Calculated properties

When Si5C3 (space group R3m) is calculated with non-SCC DFTB (tight binding) (remark: doubtful: it relaxed to a cell whose proportions differ from the given one's by over 8%), the unit-cell volume (hexagonal axes, 24 atoms) is 357.4 Å³. When S2 Se1 Sn1 Zn2 (space group C2/m) is calculated with GGA-PBEsol, the unit-cell volume (Z = 4) is 506.3 Å³. When O4 Ta1 Zr1 (space group P2_1/c) is calculated with r²SCAN, the unit-cell volume is 148.1 Å³ and the number of atoms in the cell is 12. We ran PBE+D3(BJ) on Hg2AsCl (space group P3m1) and found that its unit-cell volume is 123.3 Å³ and its number of formula units Z is 1. When bowieite (rhodium sesquisulfide) is calculated with revPBE, the unit-cell volume (20 atoms) is 323.4 Å³. When Ge7 Si3 Sn2 (space group P3m1) is calculated with PET-OMat-S (machine-learned potential), the unit-cell volume is 298.8 Å³ and the number of formula units Z is 1. We ran r²SCAN on Ba3 Bi4 Zn3 (space group Pnna) and found that its unit-cell volume (40 atoms) is 1364 Å³ and its volume per atom is 34.10 Å³. We ran GGA-PBE on I3 Li5 O1 (space group P4/mmm) and found that its unit-cell volume is 187.8 Å³ and its number of formula units Z is 1. We ran r²SCAN on Eu1 Ge2 Mo2 N1 (space group P4/mmm) and found that its unit-cell volume (Z = 1) is 98.76 Å³. When Al2 Cu1 Ru1 (space group P4mm) is calculated with GGA-PBEsol, the unit-cell volume (12 atoms) is 157.3 Å³. We ran GGA-PBE on As1 Ca4 K1 O3 (space group P-6m2) and found that its unit-cell volume is 220.6 Å³, its number of formula units Z is 1 and its volume per atom is 24.52 Å³. We ran r²SCAN on Ag2 S4 Sc1 V1 (space group Pmma) and found that its unit-cell volume (Z = 2) is 341.8 Å³. We ran GGA-PBE on α-bismuth and found that its unit-cell volume (hexagonal axes) is 221.5 Å³ and its number of atoms in the cell is 6. When Mo1 O6 Sr3 (space group R-3) is calculated with r2SCAN+U, the unit-cell volume (hexagonal axes) is 956.4 Å³ and the number of atoms in the cell is 60. When Ti3MoSi2C6 (space group C2) is calculated with PET-OMAD-S (machine-learned potential), the unit-cell volume is 288.3 Å³ and the number of atoms in the cell is 24. We ran SevenNet-l3i5 (machine-learned potential) on O6 Sr2 Ti1 Zr1 (space group Pmm2) and found that its unit-cell volume is 135.8 Å³ and its number of atoms in the cell is 10.